Computed values

r2SCAN+rVV10 predicts that monoclinic Rb₅AuH₄ (No. 12) has a m_e* of 0.49 m_0. r2SCAN+rVV10 predicts that monoclinic KAsSe₂ (No. 9) has a m_e* of 0.91 m_0. DFT-r2SCAN gives hexagonal YHPo (No. 187) a m_e* of 0.53 m_0. DFT-r2SCAN predicts that Ba5Ru3O12 (Pnma) has a m_e* of 12.00 m_0. DFT-r2SCAN gives tetragonal Ra₃Ti₂O₇ (No. 139) a m_e* of 0.77 m_0. r2SCAN+U predicts that KTaVO5 (C2/c) has a m_e* of 3.80 m_0. revTPSS predicts that tetragonal ordered Li₀.₅Na₀.₅Al₀.₅Ga₀.₅S₂ (No. 82) has a m_e* of 0.36 m_0. r2SCAN+rVV10 gives Ag2MgSnTe4 (I-42m) a m_e* of 0.12 m_0. HSE06+D3 predicts that rhombohedral CS₁₄ (No. 166) (+3% biaxial strain in the (0001) plane, other dimensions held) has a m_e* of 0.74 m_0. r2SCAN+U predicts that monoclinic Sr₂CrTiO₆ (No. 12) has a m_e* of 0.73 m_0. DFT-r2SCAN predicts that Ag2Al2GeS6 (C2/m) has a m_e* of 0.75 m_0. r2SCAN+rVV10 gives monoclinic Rb₃Cr₂PuSe₆ (No. 12) a m_e* of 1.80 m_0. DFT-r2SCAN gives Gd4TiO4Se4 (C2/m) a m_e* of 0.66 m_0. DFT (LDA) gives ScTa3O9 (Pnma) a m_e* of 1.05 m_0. DFT-r2SCAN predicts that monoclinic In₂STeSe (No. 9) has a m_e* of 0.16 m_0. DFT-PBEsol predicts that trigonal ordered Cd₀.₃₇₅Zn₀.₆₂₅S₀.₅Se₀.₅ (No. 156) (at 4 GPa) has a m_e* of 0.12 m_0. DFT (LDA) predicts that RbNaNb2O6 (Pm) (remark: doubtful: the cell's symmetry or starting geometry may have kept it from a lower structure) has a m_e* of 0.40 m_0. r2SCAN+rVV10 predicts that monoclinic Zn₂TcBr₈ (No. 12) has a m_e* of 24.00 m_0. DFT-r2SCAN gives tetragonal NaAgPdCl₆ (No. 102) a m_e* of 0.91 m_0. DFT-r2SCAN gives monoclinic Cu₃InP₂O₈ (No. 12) a m_e* of 0.57 m_0. DFT-r2SCAN gives rhombohedral NaSr₃Be₃(BO₃)₃F₄ (No. 160) a m_e* of 0.54 m_0. SCAN+rVV10 gives tetragonal Sr₂In₂O₅ (No. 123) a m_e* of 0.22 m_0. DFT-r2SCAN predicts that La2P4O13 (C2221) has a m_e* of 25.00 m_0. r2SCAN+rVV10 gives tetragonal Li₂BaSnSe₄ (No. 121) a m_e* of 0.51 m_0.